Calculated properties

At the PBEsol level, NbCoB in P-62m, #189 shows a unit cell volume (9 atoms) of 96.26 Å³.